{"formula": "Ir2RhSn4", "sg": "R-3m", "xc": "r²SCAN", "states at the Fermi level [per eV per atom]": 0.36}
{"formula": "AlIn2", "sg": "C2/c", "xc": "r²SCAN", "states at the Fermi level [per eV per atom]": 0.41}
{"formula": "C3SSe3Y8", "sg": "R-3m", "xc": "r²SCAN", "states at the Fermi level [per eV per atom]": 0.32}
{"formula": "Ca2CrRhO6", "sg": "P21/c", "xc": "r2SCAN+U", "states at the Fermi level [per eV per atom]": 0.38}
{"formula": "Co5Ga4Mo", "sg": "P4/mmm", "xc": "r²SCAN", "states at the Fermi level [per eV per atom]": 0.27}
{"formula": "Co5IrLa12", "sg": "C2/m", "xc": "r2SCAN+rVV10", "states at the Fermi level [per eV per atom]": 1.00}
{"formula": "Eu2Na3Sb3Sr", "sg": "Amm2", "xc": "r2SCAN+rVV10", "states at the Fermi level [per eV per atom]": 0.014}
{"formula": "Ir2PtRh", "sg": "P4mm", "xc": "r²SCAN", "states at the Fermi level [per eV per atom]": 0.98}